| Formula | Space group | Theory | Result |
|---|---|---|---|
| hcp Ti | - | DFT (LDA) | conventional cell volume (2 atoms) 32.15 Å³ |
| ordered AlSe0.5S0.5 | P-6m2, no. 187 | DFT (LDA) | conventional cell volume (8 atoms) 181.5 Å³; volume per atom 22.69 Å³ |
| Cu4Na2K2Te3Se | Cm, no. 8 | r2SCAN+D3(BJ) | conventional cell volume 581.1 Å³; number of formula units Z 2; volume per atom 24.21 Å³ |
| θ-CuAl2 | I4/mcm, no. 140 | EAM (force field) | conventional cell volume (Z = 4) 189.0 Å³ |
| CH4 | C2/c, no. 15 | r2SCAN+D3(BJ) | conventional cell volume 176.7 Å³; number of formula units Z 4 |
| InAl3N2PAs | P1, no. 1 | hybrid DFT (HSE06) | conventional cell volume (8 atoms) 129.3 Å³ |
| SnCs2Te3 | P2_1/c, no. 14 | r2SCAN+rVV10 | conventional cell volume (Z = 8) 2221 Å³ |
| AlTa2 | P6_3/mmc, no. 194 | DFT (r2SCAN) | conventional cell volume (Z = 2) 101.9 Å³ |
| TiGeSb6Te12 | P3m1, no. 156 | r2SCAN+rVV10 | conventional cell volume 650.6 Å³; number of atoms in the cell 20 |
| Mn3Y2Li2O10 | I4/mmm, no. 139 | PBE+U | conventional cell volume 364.1 Å³; number of formula units Z 2; volume per atom 10.71 Å³ |
| CSiO4 | F-43m | DFT (PBE) | conventional cell volume 325.1 Å³; number of formula units Z 4; volume per atom 13.54 Å³ |
| ZrBa3Sb2As3 | P6_3/mcm, no. 193 | DFT (r2SCAN) | conventional cell volume 582.5 Å³; number of formula units Z 2; volume per atom 32.36 Å³ |
| gamma′-GaNi3 | - | MACE-MPA-0 (machine-learned potential) | conventional cell volume (Z = 1) 45.91 Å³ |
| PbS2 | I4/mcm, no. 140 | DFT (r2SCAN) | conventional cell volume 285.9 Å³; number of formula units Z 4; volume per atom 23.83 Å³ |
| L12 Ni3Ge | - | DFT (r2SCAN) | conventional cell volume (4 atoms) 44.08 Å³; volume per atom 11.02 Å³ |
| SnSiO4 | I-4 | DFT (r2SCAN) | conventional cell volume (12 atoms) 214.0 Å³ |